With r2SCAN+rVV10, we obtain for PdRb2CsCl5 (P4/mbm) an energy above the convex hull of 0.0 meV atom⁻¹, a cohesive energy of 3.32 eV per atom and a mass density of 3.53 g/cm^3.
Calculations on hole transport in NbTaCaO6 (P-31c) with r2SCAN+SOC yield a thermoelectric power (TEP) at room temperature with doping of 1e+18 per cubic centimetre of 751 μV K⁻¹, a thermoelectric power (TEP) at room temperature with doping of 1e+19 per cubic centimetre of 553 μV K⁻¹, a thermoelectric power (TEP) at room temperature with doping of 1e+20 per cubic centimetre of 355 μV K⁻¹ and a thermoelectric power (TEP) at room temperature with doping of 1e+21 per cubic centimetre of 164 μV K⁻¹.
Calculations on Zr3PtAl3Ge2 (P-62m) with DFT (r2SCAN) yield a density of electronic states at εF of 0.63 per eV per atom.
With DFT (r2SCAN), we obtain for AlPt2LaSi (P4/nmm) an Al quadrupolar coupling constant CQ (absolute value) of 1.30 MHz, a highest zero-field quadrupole resonance frequency of the Al nuclei of 0.391 MHz, an electric field gradient Vzz at Si of -0.70 ×10²¹ V/m² and a Si-site field-gradient asymmetry parameter of 0.00.
Calculations on AuCaSrSb (F-43m) with r2SCAN+rVV10 yield a CBM effective mass of 0.19 m0.
With r2SCAN+SOC, we obtain for mobile electrons in Zr2YLaO7 (Imma) a maximum S²σ/τ at room temperature of 3.5 ×10¹⁰ W/(m K² s), a maximum S²σ/τ at 600 K of 8.8 ×10¹⁰ W/(m K² s) and a maximum S²σ/τ at 900 K of 13 ×10¹⁰ W/(m K² s).
With r2SCAN+rVV10, we obtain for Bi2Sr5OS (P4/mmm) a dE_g/dP of -42.8 meV/GPa, a calculated volumetric deformation potential of the energy gap of 1.88 eV, a calculated change in the smallest direct energy gap per unit volumetric strain of 1.88 eV and an inverse volume compressibility of 43.9 GPa.
With DFT (r2SCAN), we obtain for OsTbB2 (Pnma) a worst-axis ρ0λ of 37.8 ×10⁻¹⁶ Ω m².
With DFT (r2SCAN), we obtain for Al2CaO4 (P2_1) a conduction-band Fröhlich electron–phonon coupling constant of 2.61, an electron polaron binding energy of 163 meV, an effective mass of the electron polaron of 0.76 m0, a Fröhlich coupling constant α for holes of 7.71 and an average longitudinal optical (LO) phonon energy of 60 meV.
Calculations on the MgV2O6(001)/ZnGeN2(100) interface with r2SCAN+rVV10 yield a work of separation of 1.48 J/m2, a shortest nearest-neighbor distance across the interface of 1.79 angstrom and an interface dipole of -0.80 eV.
With r2SCAN+rVV10, we obtain for the NiCl2 bilayer a work of separation of 0.217 J/m2, a ks of 11.5 GPa/nm and a vdW gap between facing atomic planes of 3.11 angstrom.
With r2SCAN+rVV10, we obtain for MoWSeS3 (P3m1) (at 600 K) a median mean free path of heat-carrying phonons of 110 nm, a median speed of heat-carrying phonons of 3.0 km s⁻¹ and a median phonon lifetime (heat-carrying modes) of 26 ps.
With DFT (PBEsol), we obtain for Cu3PtTa2 (R-3m) a density of states within about 0.2 eV of the Fermi energy of 1.097 states/eV per atom.
Calculations on the ZnGeP2(110)/ZrSe3(001) heterointerface with r2SCAN+rVV10 with HSE06 band edges yield a barrier height for holes going from ZnGeP2 to ZrSe3 of 0.37 eV and a barrier height for electrons going from ZrSe3 to ZnGeP2 of 1.29 eV.
With hybrid DFT (HSE06), we obtain for Hf2BiPrO7 (P2_1) (remark: 4f levels left out) a calculated direct band gap of 4.72 eV.
With DFT (PBEsol), we obtain for AlRu3Gd2 (P6_3/mmc) an average current spin polarisation with electron–phonon scattering alone of 36 %, a max. current spin polarization P_max over all directions (e–ph scattering only) of 45 %, an unsigned mean current spin polarisation with phonon scattering alone of 36 % and a minimum eigenvalue of the electron-phonon resistivity tensor ρe-ph at room temperature of 95.91 μΩ cm.